| compound | space group | theory | result |
|---|---|---|---|
| Heusler FeCo2In | Fm-3m | BEEF-vdW | unit cell volume (16 atoms) 216.2 Å³ |
| AlB | R3m | HISS | unit cell volume (hexagonal axes, Z = 6) 132.1 Å³ |